Calculated properties

| Formula | Symmetry | System | Functional | Remark | Result |
|---|---|---|---|---|---|
| MnNb₂O₆ | Pbcn | - | PBE+U | - | local spin moment on Mn 4.24 Bohr magnetons |
| amorphous germanium-selenium-sulfur (30 at.% Ge, 30 at.% Se and 40 at.% S) | - | - | r2SCAN+rVV10 | a learned potential made the glass | density ρ 3.307 g/cm³; Young's modulus 15.595 GPa; mean coordination number 2.597; mean bond length ⟨d⟩ 2.288 Å; formation energy per atom -0.233 eV atom⁻¹ |
| C₁₂H₁₄O₃ | P-1 | - | r2SCAN+rVV10 shifted to the HSE06 gap | - | n(0) 1.63; high-frequency dielectric constant 2.66; optical constant n at 589 nm 1.65; static electronic birefringence 0.062; birefringence at a wavelength of 589 nm 0.070; Abbe value 49 |
| MnIrSi | Pnma | - | DFT-r2SCAN | - | modulus of rigidity 92 GPa; Young's modulus 235 GPa |
| Y₃Sb₂As | P-3m1 | - | r2SCAN+rVV10 | - | principal EFG component Vzz at the Sb site 0.04 ×10²¹ V/m²; Sb-site field-gradient asymmetry parameter 0.00; magnitude of CQ(Sb) 0.557 MHz; max. NQR freq. (Sb) 0.167 MHz; principal EFG component Vzz at the As site -1.19 ×10²¹ V/m²; As-site field-gradient asymmetry parameter 0.00 |
| In7Sn2 | P-31m | +0.8% biaxial strain in the (11-20) plane | HSE12s | - | theoretical VBM–CBM gap 0.00 eV |
| amorphous silicon aluminum zirconium strontium oxynitride (Si₀.₄₂Al₀.₂₃Zr₀.₂₃Sr₀.₁₂O₀.₈₁N₀.₆₃₇) | - | - | r2SCAN+rVV10 | a learned potential made the glass | Cahill-Pohl minimum thermal conductivity at 300 K 1.2 W/(m K); high-temperature limit of the Cahill-Pohl minimum thermal conductivity 1.4 W/(m K); longitudinal wave velocity 6.55 km s⁻¹; transverse sound speed cT 3.56 km s⁻¹ |
| PrCuCd | P-62m | - | DFT-r2SCAN | - | modulus of rigidity 22.0 GPa; Young's modulus 59.6 GPa; lateral contraction ratio ν 0.35; density ρ 7.77 g/cm³; K 68.0 GPa; universal anisotropic index 0.97 |
| La₅Mg₂Ru₃ | I2₁3 | - | DFT-r2SCAN | - | second-order elastic constant C11 87.9 GPa |
| Hf₂Fe₃Ru | P6₃/mmc | - | DFT-r2SCAN | - | total magnetic moment per atom 1.03 μB/atom |
| Mg₃NbRh₄ | Pmmm | - | DFT-r2SCAN | - | σ_abs/V for a small spherical nanoparticle in water at λ = 400–700 nm 12 μm²/μm³; σ_abs/V for a small spherical nanoparticle in water at λ = 700–1350 nm 4.4 μm²/μm³ |
| beta-FeSe | P4/nmm | - | r2SCAN+rVV10 | - | exfoliation energy normalised by in-plane area 20.12 meV Å⁻² |